r2SCAN gives Ca3Pd6PtB2 (space group R-3m) a field gradient Vzz (Pd) of -9.87 ×10²¹ V/m², a field gradient's asymmetry (Pd) of 0.50, a quadrupole coupling size (Pd) of 157 MHz, a highest NQR line (Pd) of 45.2 MHz, a field gradient Vzz (B) of -0.51 ×10²¹ V/m² and a field gradient's asymmetry (B) of 0.00.